Task: estimate the DFT (r2SCAN) result for K8ZnTl10 (space group #126).
Answer: energy above the ground-state hull 0.0 meV atom⁻¹, E_coh 1.73 eV/atom, crystallographic density Dx 5.45 g/cc and formation energy E_f calculated with spin–orbit coupling (SOC) -0.228 eV/atom

Q: What does DFT (r2SCAN) give for Rb2NaPuO4 (space group #10)?
A: The hole eff. mass (b direction) is 2.7 m₀.

Q: What does DFT (r2SCAN) give for Zr2Mn4Al3C3 (space group C2/c)?
A: The stiffness matrix element C46 is -0.2 GPa.

Q: What does DFT (r2SCAN) give for SrIn2N2 (space group #194) (remark: without LO-TO splitting)?
A: The highest Γ-point phonon frequency is 499 1/cm.

Q: What does r²SCAN+rVV10 give for Tl3NpS3 (space group #11)?
A: The average Bader charge of Tl is 0.50 e, the average Bader charge of Np is 1.88 e and the average Bader charge of S is -1.13 e.

Q: What does DFT-PBEsol give for europium disilicide (space group #191) (remark: not the ground state; doubtful: differences from other cells or methods may come from unequal k-meshes, smearings or other settings)?
A: The lowest q = 0 optical phonon frequency ν_opt (minus sign if imaginary) is 77.47 1/cm.

Task: estimate the hybrid DFT (HSE06) result for a (110)-oriented ordered LiBr0.5I0.5 surface (space group #122) (8.6 Å slab).
Answer: computed energy gap 5.60 eV

Q: What does DFT (r2SCAN) give for Y2Pd3AgSi4 (space group #115)?
A: The density of states at the Fermi energy is 0.33 per eV per atom.

Task: estimate the DFT (r2SCAN) result for ScTi2Ga4 (space group #139).
Answer: ΔHf -0.58 eV/atom

Q: What does DFT (r2SCAN) give for CaCu2GaAl (space group #44)?
A: The reflectivity (450 nm) is 43 %, the reflectivity (550 nm) is 67 %, the reflectivity (633 nm) is 70 % and the reflectivity (650 nm) is 72 %.

Task: estimate the r²SCAN+rVV10 result for AlF3 (space group Pm-3m).
Answer: ΔHf -3.89 eV/atom
As measured, AlF3 (R-3c) has a formation enthalpy of -1510 kJ/mol.

Task: estimate the vdW-DF3-opt2 result for ordered Zr0.5Ti0.5Se2 (space group #10).
Answer: DOS near EF (about ±0.2 eV) 0.223 states/eV per atom

Q: What does DFT-PBEsol give for CaAl2Te4 (space group I422)?
A: The stiffness matrix element C13 is 17.36 GPa, the stiffness matrix element C33 is 86.12 GPa, the stiffness matrix element C44 is 20.95 GPa and the VRH Poisson's ratio is 0.274.

Task: estimate the r²SCAN+rVV10 result for Cs2Ag2ThSe4 (space group #12).
Answer: average second-order on-site IFC of Cs atoms 32 N/m, average second-order on-site IFC of Ag atoms 47 N/m, average second-order on-site IFC of Th atoms 153 N/m and average second-order on-site IFC of Se atoms 86 N/m

Q: What does DFT (r2SCAN) give for a (100)-oriented YPd5Al2 surface (space group #139)?
A: The vacuum work function is 4.31 eV.

Task: estimate the DFT (r2SCAN) result for Ca3Si2As4 (space group C2/c) (at 300 K).
Answer: lattice thermal conductivity κL 4.5 W/m·K, phonon thermal conductivity of the isotopically pure crystal 4.5 W/m·K, κL at 100 nm grain size 2.9 W/m·K, thermal diffusivity of the lattice 2.8 mm²/s, isochoric heat capacity Cv 1.58 MJ/(m³ K) and anharmonic linewidth/frequency (heat-capacity-weighted, %) 0.97

Task: estimate the r²SCAN+rVV10 result for LiCmTe2 (space group #166).
Answer: computed Eg (with SOC) 0.99 eV

Q: What does DFT (r2SCAN) give for K2ScIO6 (space group #166)?
A: The energy above the ground-state hull is 30 meV atom⁻¹, the E_coh is 4.20 eV/atom, the crystallographic density Dx is 4.07 g/cc and the formation energy E_f calculated with spin–orbit coupling (SOC) is -1.790 eV/atom.

Q: What does DFT (r2SCAN) give for Mg3PtN (space group #221)?
A: The principal EFG component Vzz at the Mg site is -4.02 ×10²¹ V/m², the asymmetry parameter of the electric field gradient at Mg is 0.00, the absolute value of the nuclear quadrupole coupling constant of magnesium is 19.4 MHz, the highest-frequency Mg NQR line is 5.81 MHz, the principal EFG component Vzz at the Pt site is 0.00 ×10²¹ V/m² and the principal EFG component Vzz at the N site is 0.00 ×10²¹ V/m².

Q: What does DFT (r2SCAN) give for a (210)-oriented rocksalt mercury selenide surface (top layer HgSe, then HgSe)?
A: The surface energy γ is 0.31 J m-2.

Q: What does hybrid DFT (HSE06) give for a randomly substituted solid solution of GaInSb (Ga content 88.9%) (space group #216)?
A: The computed Eg (with SOC) is 0.55 eV and the computed band-gap bowing is 0.52 eV.

Q: What does DFT (r2SCAN) give for La6NiGe2 (space group #189)?
A: The Drude plasma energy ħΩ_p is 2.25 eV, the rms band velocity at the Fermi level is 2.28 ×10⁵ m/s, the bulk resistivity × electron mean free path is 24.5 ×10⁻¹⁶ Ω m², the smallest principal plasma frequency is 2.23 eV, the highest plasma frequency ωp in any direction is 2.30 eV and the resistivity × MFP along the best axis is 24.0 ×10⁻¹⁶ Ω m².

Q: What does DFT (r2SCAN) give for Sr15Pd5O24 (space group R32)?
A: The nearest-neighbour Pd–O distance is 2.02 Å and the nearest-neighbour Sr–O distance is 2.44 Å.

Q: What does MACE-MPA-0 (machine-learned potential) give for ZnCrF6 (space group #148) (uniaxially strained by +2.4% along [0001], zero transverse strain)?
A: The lowest q = 0 optical phonon frequency ν_opt (minus sign if imaginary) is 87.63 1/cm.

Task: estimate the DFT (r2SCAN) result for Li2LaBiSe4 (space group P2/m).
Answer: ΔHf -1.40 eV/atom

Task: estimate the DFT (r2SCAN) result for Sc4BiAs2 (space group Cmcm).
Answer: average interband ε₂ between 800 and 2500 nm 13

Q: What does DFT (r2SCAN) give for La3Pd4In7 (space group #12)?
A: The shear modulus is 24.7 GPa, the modulus of elasticity is 67.4 GPa, the Poisson ratio (ν) is 0.36, the crystallographic density Dx is 8.39 g/cc, the K is 82.0 GPa and the universal elastic anisotropy index is 0.66.

Task: estimate the r²SCAN+rVV10 result for non-crystalline Y–O–Al–Si (12.3 at.% Y, 62.8 at.% O, 10.8 at.% Al and 14.1 at.% Si) (remark: a learned potential made the glass; this method failed its lab check; its conductivities tend to be low).
Answer: Allen-Feldman thermal conductivity at room temperature 0.788 W/m·K and thermal diffusivity (300 K) 0.376 mm²/s

Q: What does r²SCAN+rVV10 shifted to the HSE06 gap give for Tl6PbBr8 (space group R-3)?
A: The real part of the refractive index at 589 nm with the electric field perpendicular to c is 2.34 and the refractive index along the c axis at 589 nm is 2.35.

Q: What does TPSS give for SrNi2Ge (space group #166)?
A: The DOS near EF (about ±0.4 eV) is 0.622 states/eV per atom.

Q: What does DFT (r2SCAN) give for Ti4V2In3N3 (space group #15)?
A: The computed energy gap is 0.00 eV.

Task: estimate the DFT (r2SCAN) result for Nb3IrPt2 (space group #123).
Answer: stiffness matrix element C11 464 GPa, stiffness matrix element C12 121 GPa, stiffness matrix element C13 168 GPa, stiffness matrix element C33 460 GPa, stiffness matrix element C44 148 GPa and stiffness matrix element C66 49.6 GPa